Computed values

nickel chromium oxide (Ni3Cr2O8) (space group C222_1, no. 20) was studied in HSE06, where its largest magnitude of the magnetisation integrated over one Ni-centred atomic sphere equals 1.69 μB and its largest magnitude of the magnetisation integrated over one Cr-centred atomic sphere equals 0.79 μB. PdNa2IBr6 (space group P1, no. 1) was studied in HSE06, where its largest magnitude of the magnetisation integrated over one Pd-centred atomic sphere equals 0.54 μB and its largest magnitude of the magnetisation integrated over one Br-centred atomic sphere equals 0.13 μB. Within HSE06, C14H14Cl2CuN2O (space group P2_1, no. 4) is found to have a largest magnitude of the magnetisation integrated over one Cu-centred atomic sphere of 0.71 μB. Within HSE06, Fe2NiBr6Cl2 (space group P-3, no. 147) is found to have a largest magnitude of the magnetisation integrated over one Fe-centred atomic sphere of 3.83 μB, a largest magnitude of the magnetisation integrated over one Ni-centred atomic sphere of 1.60 μB and a largest magnitude of the magnetisation integrated over one Cl-centred atomic sphere of 0.20 μB. Within HSE06, manganese tin vanadium chloride (MnSnVCl6) (space group P-31c, no. 163) is found to have a largest magnitude of the magnetisation integrated over one Mn-centred atomic sphere of 4.50 μB and a largest magnitude of the magnetisation integrated over one V-centred atomic sphere of 2.49 μB. Within HSE06, magnesium zinc iron oxide (Mg6ZnFeO8) (space group P4/mmm, no. 123) is found to have a largest magnitude of the magnetisation integrated over one Fe-centred atomic sphere of 3.44 μB. lithium niobium oxide (Li5Nb6O18) (space group P1, no. 1) was studied in HSE06, where its largest magnitude of the magnetisation integrated over one O-centred atomic sphere equals 0.76 μB. sodium cadmium fluoride (NaCdF4) (space group P2_1/c, no. 14) was studied in HSE06, where its largest magnitude of the magnetisation integrated over one Cd-centred atomic sphere equals 0.25 μB and its largest magnitude of the magnetisation integrated over one F-centred atomic sphere equals 0.23 μB. cesium iron fluoride (Cs3Fe2F9) (space group P6_3/mmc, no. 194) was studied in HSE06, where its largest magnitude of the magnetisation integrated over one Fe-centred atomic sphere equals 4.02 μB and its largest magnitude of the magnetisation integrated over one F-centred atomic sphere equals 0.13 μB. Mn2TeO6 (space group Pbcm, no. 57) was studied in HSE06, where its largest magnitude of the magnetisation integrated over one Mn-centred atomic sphere equals 3.40 μB. Ca2TiVO6 (space group C2/m) was studied in HSE06, where its largest magnitude of the magnetisation integrated over one V-centred atomic sphere equals 0.76 μB. Within HSE06, YMn3B4O12 (space group R3, no. 146) is found to have a largest magnitude of the magnetisation integrated over one Mn-centred atomic sphere of 3.36 μB.